DFT results

Crystal	Symmetry	Functional	Result
AmGe(PO4)2	C2/m, No. 12	r²SCAN	ΔE_hull 89 meV/atom; cohesive energy of the solid 5.41 eV/atom; density 5.66 g/cc; formation energy with SOC -2.413 eV/atom
Ta2V2AuC3	P63/mmc, No. 194	r²SCAN	occupied C 2p band centre relative to EF -4.68 eV